We ran r2SCAN+rVV10 on CuLaBaS3 (Pnma, no. 62) and found that its E_above_hull is 14 meV/atom, its cohesive energy (E_coh) is 5.31 eV per atom and its calculated density is 4.89 g/cm3.